Calculated properties

Crystal, Space group, Method, L* value, CIE 1976 a* coordinate, "CIELAB b* (+ yellow, − blue)", Chroma (C*ab)
tetragonal MoIr3Al2, P4/mmm, r2SCAN, 80, -2, 5, 6
monoclinic Hf3TaSb, C2/m, r2SCAN, 78, 1, 1, 2
Ca2NiCuSn4, Amm2, r2SCAN, 74, 1, -1, 1
cubic Ba4CrNb3O12, Im-3m, r2SCAN+U, 38, -2, -13, 13
VPdAu, I4mm, r2SCAN, 78, 2, -6, 6
monoclinic La2RhZn, P2_1/m, r2SCAN, 76, 4, 0.00, 4
Ti2WSn, P4/mmm, r2SCAN, 78, 1, 3, 4
rhombohedral CaZrAs2, R-3m, r2SCAN, 69, 8, 16, 18
tetragonal CoPd7, I4/mmm, r2SCAN, 87, 1, 3, 3
Sc3NiIn, P63/mmc, r2SCAN, 78, 1, 4, 4
tetragonal Sc3Ru2Ga, P4/mmm, r2SCAN, 74, 0.00, 3, 3
tetragonal Nb5S2, I4/mmm, r2SCAN+rVV10, 80, 0.00, 5, 5
Fe3SnGe, R-3m, r2SCAN, 80, -3, 7, 8
CsPd2Hg, R-3m, r2SCAN, 71, 1, 1, 2
orthorhombic Ni4GaSi, Pmc2_1, r2SCAN, 79, 0.00, 9, 9
hexagonal ScZnSn, P6_3/mmc, r2SCAN, 78, 1, 2, 3
monoclinic Cu2CoSe4, C2/m, r2SCAN, 84, -3, 6, 6
orthorhombic HfNiIrPt, Pmmm, r2SCAN, 78, 1, -6, 6
tetragonal Zr2FeAu, P4/mmm, r2SCAN, 75, 0.00, 2, 2
rhombohedral Ba3Rh7Si2, R-3m, r2SCAN, 77, 3, 5, 5
hexagonal Mg14ZrBi, P-6m2, r2SCAN, 89, 0.00, -2, 2
tetragonal Ca2Pt3ZnSi4, P-4m2, r2SCAN, 80, 3, 15, 15
orthorhombic ScZnAl, Immm, r2SCAN, 74, 2, 9, 9
orthorhombic Mg5Au2, Ibam, r2SCAN, 90, -2, 0.00, 2
monoclinic PdAu2Zn6, C2/m, r2SCAN, 86, 0.00, 2, 2
tetragonal Nb2Rh9Cu, P4/mmm, r2SCAN, 85, 0.00, 0.00, 0.00
orthorhombic AuF, Pnma, r2SCAN+rVV10, 66, 1, 2, 2
orthorhombic ScZr3, Pmm2, r2SCAN, 82, -1, 2, 2
Ni2CuZn8, C2/m, r2SCAN, 82, 1, -2, 2
orthorhombic ZrTi2, Cmcm, r2SCAN, 82, 0.00, 1, 1
orthorhombic Y2Zn2In, Cmmm, r2SCAN, 72, 2, -5, 5
cubic Pr3Ni6Si2, Im-3m, r2SCAN, 82, 7, 10, 12